Calculated properties

Q: What does r2SCAN+rVV10 give for UPt8 [I4/mmm, No. 139]?
A: The cell volume is 289.1 Å³ and the number of atoms in the cell is 18.

Task: estimate the HSE result for In3AlPAs3 [Cm, No. 8].
Answer: volume of the conventional unit cell 420.3 Å³ and number of atoms in the cell 16

Task: estimate the GGA-PBEsol result for pyrochlore samarium dititanate.
Answer: cell volume 1057 Å³, number of atoms in the cell 88 and volume per atom 12.01 Å³

Q: What does GGA-PBEsol give for NiAg [Cmmm, No. 65]?
A: The unit cell volume (Z = 2) is 54.71 Å³.

Q: What does r²SCAN give for TaW2 [Fmmm]?
A: The volume of the conventional unit cell is 197.6 Å³ and the number of atoms in the cell is 12.

Q: What does r²SCAN give for Zr2Nb2C3 [P4/mmm, No. 123]?
A: The unit cell volume (7 atoms) is 95.90 Å³.

Q: What does PBE+D3(BJ) give for WReS2Se2 [P3m1]?
A: The unit-cell volume is 110.0 Å³ and the number of formula units Z is 1.

Q: What does TPSS give for Na (sodium) [Im-3m, No. 229] (remark: doubtful: the cell isn't fully relaxed)?
A: The unit cell volume is 76.23 Å³ and the number of atoms in the cell is 2.

Task: estimate the r2SCAN+rVV10 result for WTeSe [Pnnm, No. 58].
Answer: cell volume V 279.0 Å³ and number of formula units Z 4

Task: estimate the MACE-MPA-0 (machine-learned potential) result for Lu2Si2O7 [C2/m].
Answer: conventional cell volume 280.1 Å³ and number of formula units Z 2

Task: estimate the r2SCAN+rVV10 result for MnPt3Ni12 [P4/mmm].
Answer: unit cell volume (16 atoms) 185.6 Å³

Task: estimate the GGA-PBEsol result for Hf2Au3 [P4/nmm].
Answer: cell volume V 183.2 Å³ and number of atoms in the cell 10

Q: What does vdW-DF-cx give for MgZnO2 [Cm, No. 8]?
A: The unit cell volume is 289.2 Å³ and the number of formula units Z is 6.

Task: estimate the GGA-PBEsol result for InAlSbAs [P3m1, No. 156].
Answer: volume of the conventional unit cell (4 atoms) 114.4 Å³

Q: What does GGA-PBEsol give for PbSrHfSnO6 [P4/mmm, No. 123]?
A: The volume of the unit cell is 273.7 Å³ and the number of atoms in the cell is 20.

Task: estimate the r2SCAN+D3(BJ) result for C2H12Al2N2 [P21/c, No. 14].
Answer: volume of the unit cell 339.1 Å³ and number of atoms in the cell 36

Task: estimate the optB88-vdW result for NbTiRuC [P-6m2].
Answer: volume of the conventional unit cell (8 atoms) 106.9 Å³

Task: estimate the PET-OMat-S (machine-learned potential) result for HfMn3Fe3Ge6 [P2, No. 3].
Answer: unit-cell volume 181.4 Å³, number of atoms in the cell 13 and volume per atom 13.95 Å³

Q: What does r2SCAN+rVV10 give for BaLu2Te4 [Cmcm, No. 63]?
A: The unit-cell volume is 950.3 Å³ and the number of atoms in the cell is 28.

Task: estimate the r²SCAN result for FeCo3H [Pm-3m, No. 221].
Answer: volume of the conventional unit cell 45.90 Å³, number of atoms in the cell 5 and volume per atom 9.180 Å³

Task: estimate the GGA-PBE result for Cs5GdS4 [P42mc, No. 105].
Answer: unit cell volume 926.8 Å³, number of formula units Z 2 and volume per atom 46.34 Å³

Q: What does r2SCAN-L give for Ag4Cu4BiSb3 [P-43m, No. 215]?
A: The unit cell volume is 243.3 Å³ and the number of atoms in the cell is 12.

Task: estimate the SCAN result for VMo2B2 [P4/mbm, No. 127].
Answer: unit-cell volume (Z = 2) 107.6 Å³

Q: What does GGA-PBEsol give for Mg2Hg2ZnS5 [R3m]?
A: The cell volume (hexagonal axes, 30 atoms) is 687.9 Å³.